First-principles data

Crystal, Space group, Method, Result
alpha-divanadium pentoxide, -, optB86b-vdW, unit cell volume 177.8 Å³; number of atoms in the cell 14
Ba3HfO9Pb2, "P4/mmm, tetragonal", DFT (PBE), unit cell volume 237.6 Å³; number of formula units Z 1
NaZn3GaS5, P212121, r²SCAN+rVV10, unit cell volume 784.8 Å³; number of formula units Z 4
Ge3O8Sr2, "R-3m, rhombohedral", HSE06 hybrid DFT, "unit-cell volume (hexagonal axes, 39 atoms) 493.0 Å³"
Al4InAs3Sb2, Cm, PET-MAD-S 1.6 (machine-learned potential), conventional cell volume 530.9 Å³; number of formula units Z 2; volume per atom 26.54 Å³
dialuminum trisulfide (Al2S3), "Pnma, orthorhombic", r2SCAN meta-GGA, volume of the conventional unit cell (Z = 4) 413.6 Å³
GeN2Ti4, "Cmcm, orthorhombic", DFT (PBEsol), volume of the unit cell 337.7 Å³; number of atoms in the cell 28
AlBaGaSe4, "P4/nbm, tetragonal", PET-MAD-S 1.6 (machine-learned potential), unit cell volume (14 atoms) 409.9 Å³
monoclinic niobium(IV) telluride, "C2/m, monoclinic", PBE+D3(BJ), unit cell volume 445.2 Å³; number of atoms in the cell 18
Sr4SeS3, Cmmm, HISS+SOC, unit cell volume (16 atoms) 450.0 Å³
MoS4Ta, "P-3m1, trigonal", r²SCAN+D3(BJ), unit-cell volume 224.1 Å³; number of atoms in the cell 12
ReW3, "R-3m, rhombohedral", PET-OMat-S (machine-learned potential), "unit cell volume (hexagonal axes, Z = 3) 190.8 Å³"